DFT results

β-Al₀.₅In₀.₂₅Ga₁.₂₅O₃/β-(Al₀.₆₂₅Ga₀.₃₇₅)₂O₃, strained to β-Ga₂O₃ (010)
functional: a dielectric-dependent hybrid with spin–orbit coupling
electron barrier from the first layer into the second: 1.04 eV
calculated first layer's gap: 5.17 eV
calculated second layer's gap: 6.37 eV

Ca2CdAs2 in Cmc21, electrons
functional: r2SCAN with spin–orbit coupling
Seebeck coefficient at 900 K (doping 1e+18 per cm³): -610 μV/K
Seebeck coefficient at 900 K (doping 1e+19 per cm³): -415 μV/K
Seebeck coefficient at 900 K (doping 1e+20 per cm³): -239 μV/K
Seebeck coefficient at 900 K (doping 1e+21 per cm³): -103 μV/K